Simulation summary

crystal	space group	method	result
GaInPt	P4/nmm, No. 129	r2SCAN	unit cell volume 117.5 Å³; number of formula units Z 2; volume per atom 19.59 Å³
TaScCl8	P2, No. 3	PET-OMat-S+D3(BJ) (machine-learned potential)	unit cell volume (Z = 1) 264.4 Å³
scandium sesquioxide	P63/mmc, No. 194	r2SCAN	unit-cell volume 122.5 Å³; number of atoms in the cell 10
Sn2SSe	P4/mmm, No. 123	PBEsol	unit cell volume 104.9 Å³; number of atoms in the cell 4
Al2InP2As	I-4m2, No. 119	LDA	unit-cell volume 266.3 Å³; number of formula units Z 2
NiRb2I6	Fm-3m, No. 225	r2SCAN+rVV10	conventional cell volume (Z = 4) 1320 Å³
OsRuMo4Si2	P4mm, No. 99	PBEsol	unit cell volume 113.9 Å³; number of formula units Z 1
HgCdBe6S8	F-43m, No. 216	SCAN	cell volume 1080 Å³; number of formula units Z 4
AlInSe3	R3m, No. 160	LDA	cell volume V (hexagonal axes) 369.1 Å³; number of atoms in the cell 15
AlIn4P2Sb3	Cm, No. 8	r2SCAN	cell volume V 596.6 Å³; number of atoms in the cell 20
HZn2PO5	P-1	SevenNet-0 (machine-learned potential)	volume of the unit cell 203.8 Å³; number of formula units Z 2
InB3As2SbP	Pm, No. 6	HISS	unit-cell volume (8 atoms) 148.5 Å³
Sn2GeSiN4	Cm, No. 8	PBEsol	unit cell volume 210.2 Å³; number of formula units Z 2
CoPd4RuSi3	Amm2, No. 38	HISS	cell volume 237.1 Å³; number of atoms in the cell 18
VTiTbN4	Cmc21, No. 36	r2SCAN	unit cell volume (28 atoms) 300.7 Å³
BiSbSe2Te	R3m, No. 160	MACE-MPA-0+D3(BJ) (machine-learned potential)	unit cell volume (hexagonal axes, 15 atoms) 436.2 Å³
Zn2CdMgO4	Ima2, No. 46	SevenNet-0 (machine-learned potential)	volume of the conventional unit cell 450.2 Å³; number of atoms in the cell 32
LiCu2GaS4	I-4	r2SCAN	cell volume 297.1 Å³; number of atoms in the cell 16; volume per atom 18.57 Å³
cobalt metal	Fm-3m, No. 225	PBEsol	cell volume V (4 atoms) 41.61 Å³
ruthenium monosilicide	P21/c, No. 14	HSE12s	unit-cell volume 101.0 Å³; number of formula units Z 4; volume per atom 12.63 Å³
Zn5S3Se2	Cm, No. 8	MACE-MPA-0 (machine-learned potential)	volume of the conventional unit cell 432.8 Å³; number of formula units Z 2
VMo2S6	C2/m, No. 12	r2SCAN+rVV10	conventional cell volume (18 atoms) 332.5 Å³
MgCN2	R-3m	LDA	volume of the unit cell (hexagonal axes) 127.6 Å³; number of atoms in the cell 12
Ti2Ag4KCs3Te8	Amm2, No. 38	PBEsol	cell volume 1211 Å³; number of formula units Z 2